PtSe [P4$_{2}$/mmc]; DFT-r2SCAN; unit cell volume 86.60 Å³; number of atoms in the cell 4
TiNiYS$_{5}$ [P4/nmm]; r2SCAN+rVV10; unit cell volume (Z = 2) 303.2 Å³; volume per atom 18.95 Å³
AlYBa$_{2}$O$_{5}$ [P2$_{1}$/m]; DFT-r2SCAN; unit cell volume (18 atoms) 289.1 Å³
strontium nitride fluoride [R$\bar{3}$m]; DFT-r2SCAN; unit cell volume (hexagonal axes) 226.1 Å³; number of formula units Z 3
InAl7 [R-3m]; PET-MAD-S 1.6 (machine-learned potential); unit cell volume (hexagonal axes) 413.4 Å³; number of formula units Z 3; volume per atom 17.22 Å³
ScTiN2 [C2/m]; DFT-r2SCAN; unit cell volume 165.0 Å³; number of atoms in the cell 16; volume per atom 10.31 Å³
cesium tetrachlorocuprate [Pnma]; r2SCAN+U+rVV10; unit cell volume 885.1 Å³; number of formula units Z 4; volume per atom 31.61 Å³
MnBaP [P4/nmm]; DFT-r2SCAN; unit cell volume 167.8 Å³; number of atoms in the cell 6; volume per atom 27.96 Å³